First-principles data

| formula | symmetry | functional | result |
|---|---|---|---|
| intermetallic Fe3Ir | P2/m, #10 | r2SCAN | cell volume per atom 13 Å³/atom |
| Ti2V(PO4)3 | R-3c, #167 | r²SCAN+U | ∂Eg/∂p -3.2 meV/GPa; calculated V(dE_g/dV) 0.46 eV; calculated rate of change of the minimum vertical gap with the natural logarithm of volume 0.51 eV; volume scaling exponent of the magnetic moment 0.38; bulk modulus 143 GPa |
| cesium tin fluoride Cs2SnF4 | Cmcm, #63 | r2SCAN | K0 12 GPa |
| NH4Cu(HSeO3)2Cl | Pnma, #62 | r²SCAN+U | magnitude of the Cu quadrupole coupling constant 72.0 MHz; highest Cu NQR frequency 36.0 MHz; electric field gradient Vzz at Se -38.3 ×10²¹ V/m²; ηQ(Se) 0.24; electric field gradient Vzz at Cl -2.80 ×10²¹ V/m²; ηQ(Cl) 0.75 |